Crystal, Space group, Functional, Result
CaNiPd3O8, R-3m, r²SCAN+U, first-order pressure coefficient of the electronic gap -14.0 meV/GPa; calculated volumetric deformation potential of the energy gap 1.07 eV; calculated a_V (lowest direct gap) 1.08 eV; log-log slope of magnetic moment versus volume -0.06; incompressibility K 76.3 GPa
CsSb2F7, C2/c, DFT (r2SCAN), first-order pressure coefficient of the electronic gap 4.1 meV/GPa; calculated volumetric deformation potential of the energy gap -0.05 eV; calculated a_V (lowest direct gap) 0.65 eV; incompressibility K 11.8 GPa
Y2Au5F21, P2/c, DFT (r2SCAN), first-order pressure coefficient of the electronic gap 29.2 meV/GPa; calculated volumetric deformation potential of the energy gap -0.93 eV; calculated a_V (lowest direct gap) -1.25 eV; incompressibility K 32.0 GPa
Cr2S3, R-3c, DFT (r2SCAN), first-order pressure coefficient of the electronic gap 9.4 meV/GPa; calculated volumetric deformation potential of the energy gap -1.00 eV; calculated a_V (lowest direct gap) -0.89 eV; log-log slope of magnetic moment versus volume 0.44; incompressibility K 106 GPa
C8H34Al2N6O16P4, P-1, r²SCAN+rVV10, first-order pressure coefficient of the electronic gap 142 meV/GPa; calculated volumetric deformation potential of the energy gap -4.67 eV; calculated a_V (lowest direct gap) -4.66 eV; incompressibility K 33.0 GPa
AlCr5Se8, F-43m, DFT (r2SCAN), first-order pressure coefficient of the electronic gap 8.7 meV/GPa; calculated volumetric deformation potential of the energy gap -0.67 eV; calculated a_V (lowest direct gap) -1.22 eV; log-log slope of magnetic moment versus volume 0.35; incompressibility K 77.4 GPa
Y2HfO5, Pnma, DFT (r2SCAN), first-order pressure coefficient of the electronic gap -3.3 meV/GPa; calculated volumetric deformation potential of the energy gap 0.53 eV; calculated a_V (lowest direct gap) 0.53 eV; incompressibility K 160 GPa
Ca2Zr7O16, R-3, DFT (r2SCAN), first-order pressure coefficient of the electronic gap 2.5 meV/GPa; calculated volumetric deformation potential of the energy gap -0.46 eV; calculated a_V (lowest direct gap) 0.75 eV; incompressibility K 185 GPa